- tetragonal Al₂Pd₂Sr (I4/mmm): DFT (PBEsol) volume of the unit cell (10 atoms) 200.8 Å³
- tetragonal Se₄V₅ (I4/m): r2SCAN meta-GGA unit cell volume 286.7 Å³, number of formula units Z 2, volume per atom 15.93 Å³
- CaLa2InS (P4/mmm): HISS unit cell volume 162.2 Å³, number of formula units Z 1
- tetragonal B₃Li (P4₂/mmc): r2SCAN meta-GGA unit cell volume (Z = 4) 151.0 Å³
- orthorhombic Ba₂O₉SrTi₃ (Cmc2₁): r2SCAN meta-GGA unit cell volume 780.0 Å³, number of formula units Z 4
- rhombohedral Pb₃S₂Se₃Sn₂ (R3m): DFT-LDA unit cell volume (hexagonal axes) 763.2 Å³, number of formula units Z 3
- rhombohedral CoLuO₂ (R-3m): r2SCAN+U volume of the conventional unit cell (hexagonal axes) 176.5 Å³, number of formula units Z 3
- monoclinic HfS₄V (C2/m): r2SCAN+D3(BJ) unit-cell volume (Z = 2) 238.8 Å³
- monoclinic AgBiCu (C2/m): r2SCAN meta-GGA unit cell volume (Z = 4) 261.0 Å³, volume per atom 21.75 Å³
- Tl2SrO4 (Pnma): HSE06 hybrid DFT unit cell volume (Z = 4) 402.1 Å³
- tr3-calcium disilicide: r2SCAN meta-GGA unit cell volume (hexagonal axes, Z = 3) 201.7 Å³
- monoclinic AgH₂LiO₂ (Pm): DFT (PBEsol) unit cell volume 60.98 Å³, number of formula units Z 1, volume per atom 10.16 Å³
- hexagonal PrSi₃V (P6₃/mmc): DFT (PBE) unit cell volume 177.8 Å³, number of atoms in the cell 10, volume per atom 17.78 Å³
- triclinic NbPd₁₅Se₃₂ (P1): r2SCAN meta-GGA volume of the conventional unit cell (48 atoms) 1007 Å³
- trigonal magnesium germanium nitride (MgGeN₂) (P3m1): DFT (PBEsol) unit cell volume (4 atoms) 48.12 Å³
- cubic Ir₂O₆Rb (Fd-3m): DFT (PBE) unit cell volume 1053 Å³, number of atoms in the cell 72